formula  symmetry  method  result
Sr2Rh2Cu  Immm, no. 71  r²SCAN  conventional cell volume 221.6 Å³; number of atoms in the cell 10; volume per atom 22.16 Å³
V6GaGe  Pm-3, no. 200  MACE-MPA-0 (machine-learned potential)  volume of the unit cell 107.0 Å³; number of formula units Z 1
PdAgGa2  Pmc21, no. 26  r²SCAN  unit cell volume (8 atoms) 132.3 Å³
C6H5BrN2  P-1, no. 2  HSE06+D3  cell volume (28 atoms) 350.2 Å³